Calculated properties

1. orthorhombic SnSr2O4 (#64), interstitial F atom: r2SCAN, against HSE06's band edges defect's acceptor level, above the valence-band top 1.64 eV, defect's deepest level, from the nearer band edge 1.64 eV
2. wurtzite AlSb, substitutional Be impurity at the Al site: a hydrogen-like model (on r2SCAN's band mass) (remark: a hydrogen-like estimate) defect's acceptor level, above the valence-band top 0.05 eV, defect's deepest level, from the nearer band edge 0.05 eV
3. rhombohedral Zn4SeS3 (#160), substitutional Li impurity at the Zn site: a hydrogen-like model (on r2SCAN's band mass) (remark: a hydrogen-like estimate) defect's acceptor level, above the valence-band top 0.13 eV, defect's deepest level, from the nearer band edge 0.13 eV
4. monoclinic In2ZnAg2S5 (#8), substitutional P impurity at the S site: r2SCAN, against HSE06's band edges defect's acceptor level, above the valence-band top 0.76 eV, defect's deepest level, from the nearer band edge 0.49 eV, peak of the defect's emission 0.58 eV, defect's classical barrier to capture 0.48 eV
5. beta-InSe (P63/mmc), Ge on Se's site: r2SCAN+rVV10, against HSE06's band edges defect's acceptor level, above the valence-band top 0.68 eV, defect's deepest level, from the nearer band edge 0.52 eV, peak of the defect's emission 0.43 eV, defect's classical barrier to capture 0.18 eV
6. cubic Zn3MgS4 (#215), substitutional Li impurity at the Zn site: r2SCAN, against HSE06's band edges defect's acceptor level, above the valence-band top 0.52 eV, defect's deepest level, from the nearer band edge 0.52 eV
7. Sb2Se2S (R-3m), Bi on Se's site: a hydrogen-like model (on r2SCAN+rVV10's band mass) (remark: a hydrogen-like estimate) defect's acceptor level, above the valence-band top 0.00 eV, defect's deepest level, from the nearer band edge 0.00 eV
8. tetragonal AlCd2AgTe4 (#121), substitutional Co impurity at the Al site: r2SCAN+rVV10, against HSE06's band edges defect's acceptor level, above the valence-band top 0.43 eV, defect's deepest level, from the nearer band edge 0.43 eV
9. chalcopyrite CuBSe2 (#122), substitutional Sn impurity at the Se site: r2SCAN, against HSE06's band edges defect's acceptor level, above the valence-band top 1.42 eV, defect's deepest level, from the nearer band edge 0.98 eV
10. triclinic W2BiSe2S2BrCl2 (#1), substitutional P impurity at the S site: r2SCAN+rVV10, against HSE06's band edges defect's acceptor level, above the valence-band top 0.32 eV, defect's deepest level, from the nearer band edge 0.32 eV